Simulation summary

Formula, Space group, Case, Method, Surface electron affinity [eV]
orthorhombic Rb2NaCoF6(011), "Immm, orthorhombic", "terminated by a half layer of Na over Rb, from the bulk band edges", r2SCAN+U, 3.45
triclinic Pd(AsF6)2(01-2), "P-1, triclinic", "terminated by 2 F over 4 F, from the bulk band edges", hybrid DFT (HSE06), 6.93